Calculated properties

PET-MAD-S 1.6 (machine-learned potential) run on Ti2TaAl3 (Cmmm) finished: volume of the conventional unit cell = 194.7 Å³, number of formula units Z = 2
r²SCAN+U run on Ni-diopside (CaNiSi2O6) finished: unit-cell volume = 437.2 Å³, number of atoms in the cell = 40
HSE run on RbNa2As (Fm-3m) finished: cell volume V (16 atoms) = 425.7 Å³, volume per atom = 26.61 Å³
GGA-PBE run on monoclinic Na2(OH)Br (P21/m, no. 11) finished: cell volume V = 210.1 Å³, number of formula units Z = 2
r²SCAN+rVV10 run on C9H12N4O3 (P-1) finished: cell volume V = 490.0 Å³, number of atoms in the cell = 56
PBE+D3 run on delafossite palladium cobaltate (R-3m, no. 166) finished: conventional cell volume (hexagonal axes, Z = 3) = 123.7 Å³, volume per atom = 10.31 Å³
LDA run on Sr2AuSb (Amm2) finished: volume of the unit cell = 237.3 Å³, number of atoms in the cell = 8
r²SCAN run on hexagonal Mn2Si (P-62m, no. 189) finished: unit-cell volume (Z = 3) = 117.2 Å³, volume per atom = 13.02 Å³
HSE run on rhombohedral YGaCO (R-3m, no. 166) finished: unit cell volume (hexagonal axes) = 326.1 Å³, number of formula units Z = 6
MACE-MPA-0 (machine-learned potential) run on Co3PdNi (Cmcm) finished: unit cell volume (Z = 4) = 240.2 Å³, volume per atom = 12.01 Å³
GGA-PBEsol run on Al2ScSn (P4/mmm) finished: unit-cell volume = 75.60 Å³, number of formula units Z = 1
rVV10 run on monoclinic Te5Se3O16 (Pm, no. 6) finished: unit cell volume (Z = 1) = 379.7 Å³, volume per atom = 15.82 Å³
PBE+D3 run on AlBAs2 (P3m1) finished: cell volume V (12 atoms) = 220.7 Å³, volume per atom = 18.39 Å³
SevenNet-0 (machine-learned potential) run on orthorhombic Sn2SbNbO6 (Pmm2, no. 25) finished: unit cell volume = 162.5 Å³, number of atoms in the cell = 10
GGA-PBEsol run on tetragonal CoNiGa2 (P4mm, no. 99) finished: unit cell volume (12 atoms) = 140.0 Å³
HSE run on monoclinic Ba2SrIn2AsP3 (Cm, no. 8) finished: volume of the unit cell (Z = 2) = 516.8 Å³
HISS run on trigonal Ir2Ni (P-3m1, no. 164) finished: conventional cell volume = 40.08 Å³, number of formula units Z = 1, volume per atom = 13.36 Å³
r²SCAN run on cubic URh3B (Pm-3m, no. 221) finished: volume of the unit cell (Z = 1) = 74.40 Å³
HSE run on orthorhombic SrCaGe (Pnma, no. 62) finished: cell volume (12 atoms) = 370.8 Å³
HSE06+D3 run on trigonal GaAs5Se6Te3 (P3m1, no. 156) finished: volume of the unit cell = 362.3 Å³, number of formula units Z = 1
r²SCAN run on Sm3DyN4 (Pm-3m) finished: unit cell volume (8 atoms) = 126.2 Å³
PET-OMat-S (machine-learned potential) run on rhombohedral Mg2Pd4AuBi (R-3m, no. 166) finished: unit cell volume (hexagonal axes) = 422.9 Å³, number of formula units Z = 3
GFN1-xTB (tight binding) run on monoclinic ordered Ga0.5Al0.5As (Pm, no. 6) finished: unit cell volume (4 atoms) = 91.20 Å³
GGA-PBEsol run on tetragonal ordered Al0.5Ga0.5Sb (P-4m2, no. 115) finished: unit cell volume (4 atoms) = 115.3 Å³